DFT results

red lead (110) [Pbam]/tungsten diselenide (0001) [P63/mmc] | r2SCAN+rVV10 | separation work: 0.34 J/m2 | minimum atom–atom distance between film and substrate: 3.44 angstrom | dipole potential step across the interface: -0.01 eV
rhombohedral ZnIn4P4S (R3m) | r2SCAN and r2SCAN+rVV10 (remark: signs depend on the cell's orientation) | electronic contribution to the electro-optic coefficient r33: -3.95 pm/V | electronic contribution to the electro-optic coefficient r22: 2.30 pm/V | electronic contribution to the electro-optic coefficient r51: 1.36 pm/V | electronic contribution to the electro-optic coefficient r13: 1.32 pm/V
α-TiNI (Pmmn), O on N's site | r2SCAN+rVV10 with HSE06 band edges (remark: further charges may be stable) | ε(+/0) − E_v: 0.54 eV | E_c − ε(+/0): 0.01 eV
hexagonal Ba2Zn2Bi2O (P63/mmc) | r2SCAN + SOC (remark: The undoped crystal's own electrons and holes change the coefficient by 10 μV/K or more up to 10¹⁸ per cm³ at 300 K, up to 10¹⁹ at 600 K and up to 10²⁰ at 900 K, and the second set's often at heavier doping and lower temperature too. Those values, of which some even have their sign reversed, hang on the gap, and on giving electrons and holes the same relaxation time. r2SCAN can close a real gap) | undoped Seebeck coefficient at 300 K in the density-of-states scattering model: 13 μV/K | undoped Seebeck coefficient at 600 K in the density-of-states scattering model: 6 μV/K
La6SnSe5 (C2/m) | r2SCAN+rVV10 | ρλ figure of merit along the worst transport axis: 23.0 ×10⁻¹⁶ Ω m²
trigonal Nb2Ta3Mo4 (P-3m1) | MACE-MPA-0 (machine-learned potential) | formation energy per atom: -0.14 eV atom⁻¹
rhombohedral magnesium gallium selenide (R-3m), evaluated at temperature T = 600 K | r2SCAN+rVV10 | κ_L,a: 5.5 W/(m·K) | lattice thermal conductivity along the b axis: 5.5 W/(m·K) | c-axis phonon thermal conductivity k_ph: 0.99 W/(m·K)
CaYPd4Ga2 (P-6m2) | r2SCAN | 3d-projected local density of states at the Fermi level per eV per calcium atom: 0.31 | 4d-projected local density of states at the Fermi level per eV per yttrium atom: 0.67 | 4d-projected local density of states at the Fermi level per eV per palladium atom: 0.18 | 4s-projected local density of states at the Fermi level per eV per gallium atom: 0.054 | 4p-projected local density of states at the Fermi level per eV per gallium atom: 0.67